Calculated properties

We ran LDA (VWN) on davemaoite (calcium metasilicate) [Pm3̄m] (-4.5% [001] uniaxial strain) and found that its theoretical Eg (direct) is 5.234 eV.